First-principles data

| crystal | space group | case | theory | remark | result |
|---|---|---|---|---|---|
| calcium zinc aluminum oxide (Ca<sub>3</sub>ZnAl<sub>4</sub>O<sub>10</sub>) | No. 29 | - | r2SCAN | signs depend on the cell's orientation | piezoelectric coefficient e15 -0.09 C/m²; piezoelectric coefficient e24 -0.06 C/m²; piezoelectric coefficient e31 -0.14 C/m²; piezoelectric coefficient e32 -0.07 C/m²; piezoelectric coefficient e33 -0.02 C/m² |
| HgP2 | Pna21 | - | r2SCAN | without LO-TO splitting | highest phonon wavenumber at q = 0 (without LO–TO splitting) 462 cm⁻¹ |
| thallium lead copper fluoride (Tl<sub>3</sub>PbCu<sub>2</sub>F<sub>9</sub>) | No. 5 | - | r2SCAN+U | - | ⟨q<sub>Bader</sub>⟩(Tl) 0.88 e; ⟨q<sub>Bader</sub>⟩(Pb) 1.58 e; ⟨q<sub>Bader</sub>⟩(Cu) 1.42 e; ⟨q<sub>Bader</sub>⟩(F) -0.78 e |
| Ti<sub>4</sub>C<sub>2</sub>PS | No. 187 | - | r2SCAN | - | EFG V<sub>zz</sub> (C) 0.32 ×10²¹ V/m²; asymmetry parameter η of the C EFG tensor 0.00; EFG V<sub>zz</sub> (P) -2.77 ×10²¹ V/m²; asymmetry parameter η of the P EFG tensor 0.00; EFG V<sub>zz</sub> (S) 2.19 ×10²¹ V/m²; asymmetry parameter η of the S EFG tensor 0.00 |
| CsInBrCl | No. 160 | - | r2SCAN+rVV10 | - | electron DOS mass m<sub>de</sub> 0.42 m_e; CB effective density of states at room temperature 6.9e+18 cm^-3; energy of the next conduction band above the lowest one 1.53 eV; valence-band hole effective mass 6.8 m_e; hole density-of-states effective mass 12 m_e; effective density of states at the valence band edge at room temperature 1.1e+21 cm^-3 |
| magnesium indium tin selenide (MgIn<sub>4</sub>SnSe<sub>8</sub>) | No. 160 | - | r2SCAN+rVV10 | - | abs. cross section per particle volume (small sphere in water, 400–700 nm) 4.7 μm²/μm³; abs. cross section per particle volume (small sphere in water, 700–1350 nm) 2.4 μm²/μm³ |
| Bi<sub>3</sub>SbTe<sub>6</sub> | No. 166 | - | GW (G0W0 from r2SCAN) | - | theoretical direct gap E<sub>g</sub>^dir 0.76 eV; quasiparticle residue at the top of the valence band 0.76; CBM quasiparticle weight Z 0.77 |
| Mo<sub>2</sub>C (molybdenum hemicarbide) | No. 164 | - | PBEsol | - | lowest zone-centre optic mode frequency (negative when imaginary) 200.9 cm⁻¹ |
| ordered MgSiAs<sub>1.5</sub>P<sub>0.5</sub> | No. 5 | silicon vacancy | HSE06 | further charges may be stable | charge-state transition level (+1/+2) referenced to the VBM 0.59 eV; charge-state transition level (+1/+2) under the CBM 1.25 eV; charge-state transition level (0/+1) referenced to the VBM 0.60 eV; charge-state transition level (0/+1) under the CBM 1.24 eV; charge-state transition level (-2/0) referenced to the VBM 1.67 eV; charge-state transition level (-2/0) under the CBM 0.16 eV |
| V-W-Sn compound V<sub>3</sub>W<sub>3</sub>Sn<sub>2</sub> | No. 155 | - | r2SCAN | - | L* value 81; color coordinate a* 1; CIELAB b* (+ yellow, − blue) 1; CIE 1976 a,b chroma 1 |
| Cmcm Y<sub>3</sub>Ge<sub>4</sub>(001)/P-43m Cu<sub>3</sub>NbS<sub>4</sub>(110) interface | - | - | r2SCAN+rVV10 | - | smallest cross-interface atomic separation 2.37 Å |
| Nb<sub>4</sub>AlC<sub>2</sub>As | No. 187 | - | r2SCAN | - | reflectance at a wavelength of 450 nm 52 %; reflectance at a wavelength of 550 nm 49 %; reflectance at a wavelength of 633 nm 50 %; reflectance at a wavelength of 650 nm 50 % |